{"compound": "amorphous Ge19Ga11Te58Se12", "method": "r²SCAN+rVV10", "remark": "a learned potential made the glass", "vibrational entropy at 300 K [k_B per atom]": 5.47, "zero-point energy (ZPE) [meV atom⁻¹]": 21.8}
{"compound": "CoPTe", "space_group": "No. 31", "method": "DFT-r2SCAN", "energy above the convex hull [meV atom⁻¹]": 103, "E_coh [eV per atom]": 3.70, "density of states at the Fermi level [per eV per atom]": 0.10, "unrenormalised electronic heat capacity coefficient [mJ/(mol K²)]": 0.69, "density [g/cc]": 7.06, "SOC-corrected formation energy [eV per atom]": -0.235}